Calculated properties

NbFe (space group R-3m) / r2SCAN meta-GGA / average net Bader charge per Nb atom: 0.52 e / average net Bader charge per Fe atom: -0.52 e
BaN6 (space group P2_1/m) / DFT (PBEsol) / calculated VBM–CBM gap: 3.82 eV